derived from a calculation of effective masses (r2SCAN on HSE06+D3's structure, without spin-orbit coupling) gives HfS3 [P21/m] a lightest in-plane electron effective mass (r2SCAN) of 0.28 m_0 and a ratio of maximum to minimum in-plane electron effective mass in r2SCAN of 3.9.